tetragonal Zn₂RaAs₂ in I4/mmm / DFT-r2SCAN / electron density of states mass: 0.32 m_e / effective density of conduction states at 300 K: 4.6e+18 per cm³ / distance to the next conduction band: 0.92 eV / hole mass: 0.36 m_e / hole density of states mass: 0.47 m_e / effective density of valence states at 300 K: 8.2e+18 per cm³
tetragonal ThOS in P4/nmm / DFT-r2SCAN / electron density of states mass: 0.55 m_e / effective density of conduction states at 300 K: 1e+19 per cm³ / distance to the next conduction band: 1.26 eV / hole mass: 0.85 m_e / hole density of states mass: 1.4 m_e / effective density of valence states at 300 K: 4.1e+19 per cm³
cubic PdCs₂Cl₆ in Fm-3m / r2SCAN+rVV10 / electron density of states mass: 1.8 m_e / effective density of conduction states at 300 K: 6.2e+19 per cm³ / distance to the next conduction band: 0.58 eV / hole mass: 2.6 m_e / hole density of states mass: 9.1 m_e / effective density of valence states at 300 K: 6.8e+20 per cm³
triclinic SrUO₈Se₂ in P-1 / DFT-r2SCAN / electron density of states mass: 32 m_e / effective density of conduction states at 300 K: 4.6e+21 per cm³ / distance to the next conduction band: 0.06 eV / hole mass: 5.8 m_e / hole density of states mass: 8.5 m_e / effective density of valence states at 300 K: 6.2e+20 per cm³
monoclinic V₂CrFrO₇ in P2/c / r2SCAN+U / electron density of states mass: 8.4 m_e / effective density of conduction states at 300 K: 6.1e+20 per cm³ / distance to the next conduction band of its spin: 0.00 eV / distance to the conduction bottom of the other spin: 0.00 eV / hole mass: 13 m_e / hole density of states mass: 14 m_e
BaLa2MnS5 in I4/mcm / DFT-r2SCAN / electron density of states mass: 0.62 m_e / effective density of conduction states at 300 K: 1.2e+19 per cm³ / distance to the next conduction band of its spin: 0.33 eV / hole mass: 2.6 m_e / hole density of states mass: 6.6 m_e / effective density of valence states at 300 K: 4.3e+20 per cm³
rhombohedral OsIn₃K₃O₈ in R-3m / DFT-r2SCAN / electron density of states mass: 6.6 m_e / effective density of conduction states at 300 K: 4.2e+20 per cm³ / distance to the next conduction band of its spin: 0.06 eV / hole mass: 9.0 m_e / hole density of states mass: 11 m_e / effective density of valence states at 300 K: 9.1e+20 per cm³
monoclinic HgRbF₂ in Pm / DFT-r2SCAN / electron density of states mass: 0.94 m_e / effective density of conduction states at 300 K: 2.3e+19 per cm³ / distance to the next conduction band: 2.02 eV / hole mass: 2.1 m_e / hole density of states mass: 3.4 m_e / effective density of valence states at 300 K: 1.6e+20 per cm³
K2NaTiF6 in Immm / r2SCAN+U / electron density of states mass: 15 m_e / effective density of conduction states at 300 K: 1.5e+21 per cm³ / distance to the next conduction band of its spin: 0.00 eV / distance to the conduction bottom of the other spin: 0.62 eV / hole mass: 29 m_e / hole density of states mass: 10 m_e
triclinic C₁₁H₁₄Cl₂N₂Sn in P-1 / r2SCAN+rVV10 / electron density of states mass: 2.3 m_e / effective density of conduction states at 300 K: 8.9e+19 per cm³ / distance to the next conduction band: 0.20 eV / hole mass: 6.2 m_e / hole density of states mass: 6.8 m_e / effective density of valence states at 300 K: 4.4e+20 per cm³
triclinic VN₃S₂Cl₂ in P-1 / r2SCAN+rVV10 / electron density of states mass: 11 m_e / effective density of conduction states at 300 K: 9.3e+20 per cm³ / distance to the next conduction band: 0.00 eV / hole mass: 4.0 m_e / hole density of states mass: 5.4 m_e / effective density of valence states at 300 K: 3.1e+20 per cm³
triclinic Fe₃TiSb₂P₆O₂₄ in P1 / r2SCAN+U / electron density of states mass: 24 m_e / effective density of conduction states at 300 K: 2.9e+21 per cm³ / distance to the next conduction band of its spin: 0.01 eV / distance to the conduction bottom of the other spin: 0.02 eV / hole density of states mass: 15 m_e / effective density of valence states at 300 K: 1.4e+21 per cm³
hexagonal OsFr₂O₃ in P6₃/mmc / r2SCAN+rVV10 / electron density of states mass: 36 m_e / effective density of conduction states at 300 K: 5.3e+21 per cm³ / distance to the next conduction band of its spin: 0.00 eV / hole density of states mass: 43 m_e / effective density of valence states at 300 K: 7.1e+21 per cm³ / distance to the next valence band of its spin: 0.00 eV
tetragonal Hf₂Fe₂Ca₃SiO₁₂ in I4₁/acd / r2SCAN+U / electron density of states mass: 15 m_e / effective density of conduction states at 300 K: 1.5e+21 per cm³ / distance to the next conduction band of its spin: 0.00 eV / hole mass: 29 m_e / hole density of states mass: 14 m_e / effective density of valence states at 300 K: 1.3e+21 per cm³
rhombohedral PaY₃Na₃S₈ in R-3m / DFT-r2SCAN / electron density of states mass: 0.60 m_e / effective density of conduction states at 300 K: 1.2e+19 per cm³ / distance to the next conduction band of its spin: 0.06 eV / distance to the conduction bottom of the other spin: 0.09 eV / hole density of states mass: 11 m_e / effective density of valence states at 300 K: 8.9e+20 per cm³
monoclinic CrNa₃F₆ in P2₁/c / r2SCAN+U / electron density of states mass: 11 m_e / effective density of conduction states at 300 K: 8.9e+20 per cm³ / distance to the next conduction band of its spin: 0.00 eV / distance to the conduction bottom of the other spin: 0.81 eV / hole mass: 27 m_e / hole density of states mass: 14 m_e